PBE+D3(BJ) run on Li3Bi (space group P63/mmc) finished: conventional cell volume = 155.5 Å³, number of atoms in the cell = 8